Simulation summary

Q: What does r2SCAN + SOC give for electrons in diamond cubic Si in Fd-3m (remark: The undoped crystal's own electrons and holes change the coefficient by 10 μV/K or more up to 10¹⁹ per cm³ at 900 K, and the second set's often at heavier doping and lower temperature too. Those values hang on the gap, and on giving electrons and holes the same relaxation time. r2SCAN usually makes a gap too narrow. HSE06 gives these bands a gap of 1.13 eV)?
A: The largest ratio of power factor to scattering time at room temperature is 17 ×10¹⁰ W/(m K² s), the largest ratio of power factor to scattering time at 600 K is 59 ×10¹⁰ W/(m K² s) and the largest ratio of power factor to scattering time at 900 K is 120 ×10¹⁰ W/(m K² s).

Q: What does HSE06 + SOC give for holes in ZrPtGe in Pnma?
A: The largest ratio of power factor to scattering time at room temperature is 8.5 ×10¹⁰ W/(m K² s), the largest ratio of power factor to scattering time at 600 K is 16 ×10¹⁰ W/(m K² s) and the largest ratio of power factor to scattering time at 900 K is 16 ×10¹⁰ W/(m K² s).

Task: estimate the r2SCAN + SOC result for electrons in Mg4Te3S in Pmm2.
Answer: maximum PF/τ at 600 K with a Seebeck coefficient of at least 100 μV/K in magnitude 5.9 ×10¹⁰ W/(m K² s) and maximum PF/τ at 900 K with a Seebeck coefficient of at least 100 μV/K in magnitude 14 ×10¹⁰ W/(m K² s)

Q: What does r2SCAN + SOC give for electrons in LaF3 in P-3c1 (remark: The electrons are so heavy that they may hop rather than move in bands, which the calculation assumes)?
A: The largest ratio of power factor to scattering time at room temperature is 2.4 ×10¹⁰ W/(m K² s), the largest ratio of power factor to scattering time at 600 K is 1.3 ×10¹⁰ W/(m K² s) and the largest ratio of power factor to scattering time at 900 K is 0.85 ×10¹⁰ W/(m K² s).

Task: estimate the HSE06 + SOC result for hole transport in HgGa4As4S in R3m.
Answer: maximum PF/τ at room temperature with a Seebeck coefficient of at least 100 μV/K in magnitude 3.0 ×10¹⁰ W/(m K² s)

Q: What does r2SCAN + SOC give for electrons in ErP in Fm-3m (remark: The undoped crystal's own electrons and holes change the coefficient by 10 μV/K or more up to 10²⁰ per cm³ at 300 K, up to 10²⁰ at 600 K and up to 10²¹ at 900 K, and the second set's often at heavier doping and lower temperature too. Those values hang on the overlap, and on giving electrons and holes the same relaxation time. r2SCAN can close a real gap. In the DFT code and without spin-orbit coupling, HSE06 gives these bands no gap)?
A: The largest ratio of power factor to scattering time at room temperature is 2.0 ×10¹⁰ W/(m K² s), the largest ratio of power factor to scattering time at 600 K is 7.6 ×10¹⁰ W/(m K² s) and the largest ratio of power factor to scattering time at 900 K is 16 ×10¹⁰ W/(m K² s).

Q: What does r2SCAN + SOC give for hole transport in YAl3O6 (yttrium aluminum oxide) in C2/c?
A: The largest ratio of power factor to scattering time at room temperature is 9.7 ×10¹⁰ W/(m K² s), the largest ratio of power factor to scattering time at 600 K is 17 ×10¹⁰ W/(m K² s) and the largest ratio of power factor to scattering time at 900 K is 20 ×10¹⁰ W/(m K² s).

Task: estimate the r2SCAN + SOC result for hole transport in β-sodium disulfide.
Answer: largest ratio of power factor to scattering time at room temperature 20 ×10¹⁰ W/(m K² s), largest ratio of power factor to scattering time at 600 K 46 ×10¹⁰ W/(m K² s) and largest ratio of power factor to scattering time at 900 K 62 ×10¹⁰ W/(m K² s)

Q: What does HSE06 + SOC give for hole transport in CdBeTe2 (cadmium beryllium telluride) in Cm?
A: The largest ratio of power factor to scattering time at room temperature is 4.8 ×10¹⁰ W/(m K² s), the largest ratio of power factor to scattering time at 600 K is 16 ×10¹⁰ W/(m K² s) and the largest ratio of power factor to scattering time at 900 K is 29 ×10¹⁰ W/(m K² s).

Task: estimate the r2SCAN + SOC result for hole transport in SrCaF4 (strontium calcium fluoride) in R-3m.
Answer: largest ratio of power factor to scattering time at room temperature 23 ×10¹⁰ W/(m K² s), largest ratio of power factor to scattering time at 600 K 25 ×10¹⁰ W/(m K² s) and largest ratio of power factor to scattering time at 900 K 22 ×10¹⁰ W/(m K² s)

Q: What does HSE06 + SOC give for hole transport in CsCeCuS3 (cesium cerium copper sulfide) in Cmcm?
A: The largest ratio of power factor to scattering time at room temperature is 6.1 ×10¹⁰ W/(m K² s), the largest ratio of power factor to scattering time at 600 K is 16 ×10¹⁰ W/(m K² s) and the largest ratio of power factor to scattering time at 900 K is 23 ×10¹⁰ W/(m K² s).

Task: estimate the HSE06 + SOC result for electrons in Ba4Si2Te5Se3 in P1.
Answer: largest ratio of power factor to scattering time at room temperature 8.3 ×10¹⁰ W/(m K² s), largest ratio of power factor to scattering time at 600 K 17 ×10¹⁰ W/(m K² s) and largest ratio of power factor to scattering time at 900 K 26 ×10¹⁰ W/(m K² s)

Task: estimate the r2SCAN + SOC result for holes in ZrSe5 in Cmcm (remark: The undoped crystal's own electrons and holes change the coefficient by 10 μV/K or more up to 10¹⁸ per cm³ at 300 K, up to 10¹⁹ at 600 K and up to 10²⁰ at 900 K, and the second set's often at heavier doping and lower temperature too. Those values, of which some even have their sign reversed, hang on the gap, and on giving electrons and holes the same relaxation time. r2SCAN usually makes a gap too narrow. HSE06 gives these bands a gap of 0.19 eV).
Answer: maximum PF/τ at 600 K with a Seebeck coefficient of at least 100 μV/K in magnitude 19 ×10¹⁰ W/(m K² s) and maximum PF/τ at 900 K with a Seebeck coefficient of at least 100 μV/K in magnitude 35 ×10¹⁰ W/(m K² s)

Q: What does r2SCAN + SOC give for holes in Ca3SnTe4 in P4/mmm (remark: The undoped crystal's own electrons and holes change the coefficient by 10 μV/K or more up to 10¹⁸ per cm³ at 900 K, and the second set's often at heavier doping and lower temperature too. Those values hang on the gap, and on giving electrons and holes the same relaxation time. r2SCAN usually makes a gap too narrow. HSE06 gives these bands a gap of 0.86 eV)?
A: The largest ratio of power factor to scattering time at room temperature is 9.0 ×10¹⁰ W/(m K² s) and the largest ratio of power factor to scattering time at 600 K is 16 ×10¹⁰ W/(m K² s).

Q: What does r2SCAN + SOC give for electrons in Lu2Ge2O7 in P41212?
A: The largest ratio of power factor to scattering time at room temperature is 2.7 ×10¹⁰ W/(m K² s), the largest ratio of power factor to scattering time at 600 K is 7.4 ×10¹⁰ W/(m K² s) and the largest ratio of power factor to scattering time at 900 K is 14 ×10¹⁰ W/(m K² s).

Q: What does r2SCAN + SOC give for hole transport in HgCdS2 (mercury cadmium sulfide) in Pmn2_1 (remark: The undoped crystal's own electrons and holes change the coefficient by 10 μV/K or more up to 10¹⁸ per cm³ at 600 K and up to 10¹⁹ at 900 K, and the second set's often at heavier doping and lower temperature too. Those values, of which some even have their sign reversed, hang on the gap, and on giving electrons and holes the same relaxation time. r2SCAN usually makes a gap too narrow. HSE06 gives these bands a gap of 1.25 eV)?
A: The maximum PF/τ at room temperature with a Seebeck coefficient of at least 100 μV/K in magnitude is 8.4 ×10¹⁰ W/(m K² s).

Task: estimate the r2SCAN + SOC result for hole transport in gallium tantalate in C2/m (remark: The holes are so heavy that they may hop rather than move in bands, which the calculation assumes).
Answer: largest ratio of power factor to scattering time at room temperature 11 ×10¹⁰ W/(m K² s), largest ratio of power factor to scattering time at 600 K 11 ×10¹⁰ W/(m K² s) and largest ratio of power factor to scattering time at 900 K 12 ×10¹⁰ W/(m K² s)

Task: estimate the r2SCAN + SOC result for n-type conduction in Bi2O2(SO3) in P1.
Answer: largest ratio of power factor to scattering time at room temperature 3.9 ×10¹⁰ W/(m K² s), largest ratio of power factor to scattering time at 600 K 11 ×10¹⁰ W/(m K² s) and largest ratio of power factor to scattering time at 900 K 20 ×10¹⁰ W/(m K² s)

Task: estimate the HSE06 + SOC result for n-type conduction in BaAu2 intermetallic in P6/mmm.
Answer: largest ratio of power factor to scattering time at room temperature 1.8 ×10¹⁰ W/(m K² s), largest ratio of power factor to scattering time at 600 K 5.4 ×10¹⁰ W/(m K² s) and largest ratio of power factor to scattering time at 900 K 10 ×10¹⁰ W/(m K² s)